{"formula": "Cs2NaCmBr6", "sg": "Fm-3m", "xc": "r²SCAN+rVV10", "highest NQR line (Br) [MHz]": 24.8}
{"formula": "AgCl6ThTl", "sg": "P-31c", "xc": "r²SCAN+rVV10", "highest NQR line (Th) [MHz]": 114, "field gradient Vzz (Cl) [×10²¹ V/m²]": -3.68, "field gradient's asymmetry (Cl)": 0.40, "quadrupole coupling size (Cl) [MHz]": 7.27, "highest NQR line (Cl) [MHz]": 3.73}